DFT results

compound & space group & system & theory & remark & result \\
\hline
rhombohedral CuHfO$_3$ & R3c & - & SevenNet-l3i5 (machine-learned potential) & - & highest zone-center phonon frequency of the computed cell 691.9 cm⁻¹ \\
Ta (110) bonded to tetragonal zirconia-type HfO$_2$ (101) & - & - & r2SCAN+rVV10 & this method failed a lab check: a work of adhesion's change between two substrates & ideal work of separation (W$_{sep}$) 2.31 J m⁻²; work of adhesion W$_{ad}$ (at most 2γ_metal) 2.31 J m⁻²; contact angle 101 ° \\
rhombohedral Tl$_6$WO$_{12}$ & R-3 & +2.25% shear strain between [11-20] and [0001] & r2SCAN & - & median ħω of optical transitions 4.626 eV; E(ε) − E(0) 1.059 meV per atom; shear stress component 1.099 GPa \\
tetragonal Y$_2$CuAu$_3$Al$_4$ & P-4m2 & - & r2SCAN & - & Al 3p electron count per atom (filled states) 2.5; Al 3p-band center vs. E$_F$ (occupied states) -3.22 eV \\
orthorhombic BiSbSe$_3$ & Pmn2$_1$ & sheet, 3 layers & PET-OMat-S+D3(BJ) (machine-learned potential) & - & cleavage energy 0.6 J m⁻² \\
type-II clathrate Ge & Fd-3m & interstitial H & HSE06 & further charges may be stable & transition level ε(−1/+1) measured from the VBM 1.39 eV; transition level ε(−1/+1) measured down from the CBM 0.03 eV \\
tetragonal TiFeGe$_2$ & P4/nmm & - & r2SCAN with spin–orbit coupling & - & local orbital moment on Ti for spin quantisation along the c axis 0.000 Bohr magnetons \\
tetragonal YHfPt$_2$ & P4/mmm & - & HSE06 & - & theoretical energy gap 0.0 eV \\
hexagonal CoNiP & - & - & r2SCAN & - & magnitude of the Ni quadrupole coupling constant 9.98 MHz; highest nuclear quadrupole resonance frequency of nickel 5.38 MHz \\
HfZrO$_4$ & Pc & defect pair of a H interstitial and a Sc substitutional on Hf, an ordered alloy & HSE06 & shallow levels aren't counted & q$_{max}$ (most positive stable charge) 1 e; q$_{min}$ (most negative stable charge) -2 e \\
triclinic Fr$_3$Pu$_2$Cl$_8$ & P-1 & - & r2SCAN+rVV10 & - & net spin moment 0.8 μB per atom \\
trigonal Eu$_2$TlIn$_3$ & P3m1 & - & r2SCAN & - & DOS at the Fermi level 0.16 per eV per atom \\
tetragonal Ra$_2$Sr$_2$Sb$_2$O & I4/mmm & - & r2SCAN+rVV10 shifted to the HSE06 gap & - & static refractive index n(0) 2.76; clamped-ion dielectric permittivity ε(∞) 7.62; n at 589 nm 3.15; zero-frequency electronic birefringence Δn(0) 0.146; Δn at 589 nm 0.029; direct absorption edge (α = 1 μm⁻¹) 1.12 eV \\
CuAgRb$_{2}$Te$_{2}$ & P-6m2 & - & PBE0 & - & theoretical energy gap 2.0 eV \\
AgScSe2 & R3m & (10-14) surface & r2SCAN & may be polar & surface formation energy 0.5 J m⁻² \\
MgS (100)/TlBiS$_2$ (0001) heterointerface & - & - & r2SCAN+rVV10 with HSE06 band edges & - & band offset VBM(film) − VBM(substrate) -1.81 eV; band offset CBM(film) − CBM(substrate) 1.63 eV \\
tetragonal LaRhPN & P4/nmm & - & r2SCAN & - & ε$_1$ at 633 nm 4.7; imaginary permittivity ε″ at 633 nm 7.6 \\
tetragonal Hf$_2$ZrNi$_4$Bi$_2$Sb$_2$ & I-42m & - & r2SCAN with spin–orbit coupling & The undoped crystal's own electrons and holes change the coefficient by 10 μV/K or more up to 10¹⁸ per cm³ at 600 K and up to 10¹⁹ at 900 K, and the second set's often at heavier doping and lower temperature too. Those values, of which some even have their sign reversed, hang on the gap, and on giving electrons and holes the same relaxation time. HSE06 gives these bands a gap of 0.61 eV & undoped Seebeck coefficient at 300 K 187 μV K⁻¹; undoped Seebeck coefficient at 600 K 27 μV K⁻¹; undoped Seebeck coefficient at 900 K -53 μV K⁻¹ \\
orthorhombic GaAsO$_4$ & Cmcm & - & r2SCAN shifted to the HSE06 gap & - & static refractive index n(0) 1.83; clamped-ion dielectric permittivity ε(∞) 3.35; n at 589 nm 1.85; zero-frequency electronic birefringence Δn(0) 0.040; Δn at 589 nm 0.037; Abbe number 46 \\
trigonal Ag$_3$Co(CN)$_6$ & P-31m & electrons & r2SCAN with spin–orbit coupling & - & Seebeck coefficient S at T = 900 K and doping concentration 1e+18 cm⁻³ -782 μV K⁻¹; Seebeck coefficient S at T = 900 K and doping concentration 1e+19 cm⁻³ -584 μV K⁻¹; Seebeck coefficient S at T = 900 K and doping concentration 1e+20 cm⁻³ -385 μV K⁻¹; Seebeck coefficient S at T = 900 K and doping concentration 1e+21 cm⁻³ -187 μV K⁻¹ \\
monoclinic Sr$_5$CaO$_6$ & C2/m & - & HSE06 & - & phonon thermal conductivity along a at 300 K from the BTE with HSE06 force constants 6.34 W m⁻¹ K⁻¹; κ$_{ph}$,b (300 K, HSE06 BTE) 5.26 W m⁻¹ K⁻¹; lattice thermal conductivity along the c axis at 300 K (BTE, HSE06) 6.08 W m⁻¹ K⁻¹; thermal-conductivity-weighted median phonon mean free path at 300 K from HSE06 BTE calculations 52.1 nm; mean phonon thermal conductivity κ$_{ph}$ at 300 K for isotopically pure material (Boltzmann transport, HSE06) 5.79 W m⁻¹ K⁻¹; fractional four-phonon scattering rate Γ$_4$/Γ$_{tot}$ of heat-carrying phonons at 300 K from the HSE06 Boltzmann transport equation (BTE) 8.6 % \\
Na6FeCl8 & Fm-3m & - & HSE06 & - & size of the largest magnetic moment inside any iron atomic sphere 3.65 Bohr magnetons \\
V4W4Cr & I4/mmm & - & r2SCAN & - & principal EFG component V$_{zz}$ at the V site -0.32 ×10²¹ V/m²; asymmetry parameter of the electric field gradient at V 0.17; magnitude of the V quadrupole coupling constant 0.398 MHz; highest nuclear quadrupole resonance frequency of vanadium 0.085 MHz; principal EFG component V$_{zz}$ at the W site -5.15 ×10²¹ V/m²; asymmetry parameter of the electric field gradient at W 0.92 \\
tetragonal Ag$_2$CrF$_6$ & P4$_2$/mnm & - & r2SCAN+U & - & magnetic moment at the Ag site -0.27 Bohr magnetons; magnetic moment at the Cr site 2.26 Bohr magnetons \\